{"compound": "MgCd5SeTe5", "space_group": "P3m1", "method": "LDA", "cell volume [Å³]": 387.1, "number of formula units Z": 1}
{"compound": "NbAlF5", "space_group": "Immm", "method": "MACE-MPA-0 (machine-learned potential)", "cell volume (Z = 2) [Å³]": 190.2}
{"compound": "ScPd6Bi", "space_group": "P4/mmm", "method": "PBEsol", "unit cell volume (8 atoms) [Å³]": 128.2}
{"compound": "CoNiPd2Si8", "space_group": "Pmmm", "method": "PBEsol", "cell volume [Å³]": 169.9, "number of formula units Z": 1, "volume per atom [Å³]": 14.16}
{"compound": "PaN", "space_group": "P63mc", "method": "MACE-MPA-0 (machine-learned potential)", "unit cell volume [Å³]": 75.48, "number of formula units Z": 2}
{"compound": "Mn5Si3-type Y5Si3", "method": "r²SCAN+rVV10", "volume of the conventional unit cell [Å³]": 392.8, "number of atoms in the cell": 16, "volume per atom [Å³]": 24.55}
{"compound": "SrPd5Bi2", "space_group": "Immm", "method": "PBEsol", "cell volume V [Å³]": 332.8, "number of atoms in the cell": 16}
{"compound": "Sr3NF3", "space_group": "P21/m", "method": "PBEsol+D3", "cell volume V (14 atoms) [Å³]": 251.4}